Calculated properties

- L10 NiCu: PBEsol unit cell volume (Z = 1) 21.59 Å³
- copper manganese oxide Cu2Mn3O8 in C2/m, No. 12: PBE cell volume V 267.3 Å³, number of formula units Z 2
- gold aluminum telluride AuAlTe2 in R3m, No. 160: PBE unit-cell volume (hexagonal axes, 12 atoms) 389.7 Å³, volume per atom 32.48 Å³
- IrSbSe in Pca21, No. 29: r²SCAN volume of the unit cell (Z = 4) 241.7 Å³
- B3C6P2N in P1: PET-OMAD-S (machine-learned potential) cell volume (Z = 1) 89.08 Å³
- intermetallic TiAuZn2 in P4/mmm, No. 123: MACE-MPA-0 (machine-learned potential) unit cell volume (Z = 1) 63.99 Å³
- platinum cobalt oxide PtCoO2 in R-3m, No. 166: PET-OMat-S (machine-learned potential) unit cell volume (hexagonal axes, 12 atoms) 125.9 Å³
- SiGe in Imm2, No. 44: Tersoff (force field) unit cell volume 425.5 Å³, number of formula units Z 10
- InB2N3 in C2/m: r²SCAN+rVV10 unit-cell volume 249.1 Å³, number of atoms in the cell 24, volume per atom 10.38 Å³
- Li2YAlSe2S2 in C2: PBEsol cell volume V 372.8 Å³, number of atoms in the cell 16
- lanthanum gallium silicide LaGaSi in P-6m2, No. 187: PBEsol (remark: doubtful: two programs disagree under PBEsol) cell volume 65.03 Å³, number of formula units Z 1
- BaNiPtIn2 in P4/nmm: r²SCAN volume of the conventional unit cell 234.6 Å³, number of atoms in the cell 10
- niobium molybdenum arsenide Nb3MoAs6 in Cm, No. 8: r²SCAN conventional cell volume 376.5 Å³, number of formula units Z 2
- potassium aluminum fluoride KAlF4 in I-4m2, No. 119: r²SCAN cell volume (12 atoms) 181.7 Å³, volume per atom 15.14 Å³
- Pr6O6S5 in Amm2, No. 38: HSE06 cell volume 656.2 Å³, number of atoms in the cell 34
- strontium chromium nitride Sr3CrN3 in P63/m, No. 176: SevenNet-0 (machine-learned potential) unit cell volume 277.0 Å³, number of atoms in the cell 14
- AuSi15B8P8 in C2, No. 5: r²SCAN unit cell volume (Z = 2) 983.0 Å³, volume per atom 15.36 Å³
- Mg4In2O6(O2) in P-1, No. 2: r²SCAN unit-cell volume (42 atoms) 463.3 Å³, volume per atom 11.03 Å³
- LaYMgZn in P4mm: r²SCAN cell volume (Z = 1) 108.0 Å³
- KBiTi2O6 in P4mm: r²SCAN cell volume V 127.3 Å³, number of atoms in the cell 10, volume per atom 12.73 Å³
- tin fluoride SnF2 in Fdd2, No. 43: r²SCAN volume of the conventional unit cell (Z = 8) 447.6 Å³, volume per atom 18.65 Å³
- Ba2MgPuO6 in Fm-3m: r²SCAN cell volume V 581.2 Å³, number of formula units Z 4, volume per atom 14.53 Å³
- magnesium zirconium titanium oxide Mg2ZrTiO6 in P4/mmm, No. 123: MACE-MPA-0 (machine-learned potential) cell volume V 129.4 Å³, number of formula units Z 1, volume per atom 12.94 Å³
- Cu in Fm-3m, No. 225: PBE unit-cell volume (4 atoms) 48.09 Å³